Computed values

- Y₃Ag₄Ge₄ (yttrium silver germanide) (space group Immm, #71): r²SCAN+rVV10, harmonic upper-to-lower edge frequency ratio of the lowest phonon band gap (r2SCAN, 1 if no gap) 1.04, DFT-r2SCAN zero point energy 24.9 meV per atom, vibrational entropy S_vib at 298 K (r2SCAN) 425 J/(mol K)